Simulation summary

r²SCAN gives Ba2NiRuGa6 [R-3m] a formation energy per atom of -0.47 eV/atom.

r²SCAN predicts that Sr2CdO2Cl2 [C2/m] has a formation energy per atom of -2.44 eV/atom.

mBEEF gives C10H8BrNO2S [P-1] (remark: doubtful: it includes the strain energy of another functional's geometry) a formation energy per atom of -0.13 eV/atom.

r²SCAN predicts that CrGa3 [I4/mmm] (remark: not the ground state) has a formation energy per atom of 0.01 eV/atom.

GGA-PBEsol predicts that NiPdSn2 [P21/m] has a formation energy per atom of -0.35 eV/atom.

GGA-PBEsol predicts that Ta2CuCo3Ni2 [Cmmm] has a formation energy per atom of -0.26 eV/atom.

r²SCAN gives Hf3C2N [Immm] a formation energy per atom of -1.43 eV/atom.

GGA-PBEsol gives CdRhNiSn [F-43m] a formation energy per atom of -0.20 eV/atom.

GGA-PBEsol gives Fe2NiSn [F-43m] a formation energy per atom of -0.01 eV/atom.

r²SCAN gives Ba3Ga2O6 [I4/mmm] a formation energy per atom of -2.54 eV/atom.

r2SCAN+SOC gives HfZrCSe [P63mc] a formation energy per atom of -1.38 eV/atom.

r²SCAN predicts that Lu2(SO4)3 [R-3c] has a formation energy per atom of -2.29 eV/atom.

r²SCAN gives Ni6InGaN [P4/nmm] a formation energy per atom of -0.19 eV/atom.

r2SCAN+rVV10 gives MoB2S4 [R-3m] a formation energy per atom of -0.69 eV/atom.

In the lab, Ba2CaPuO6 (phase not stated) shows a formation enthalpy of -3067.5 kJ/mol (single crystal, 298.15 K). r²SCAN predicts that Ba2CaPuO6 [C2/m] has a formation energy per atom of -3.12 eV/atom.

r²SCAN gives TlCuZrS3 [Cmcm] a formation energy per atom of -1.18 eV/atom.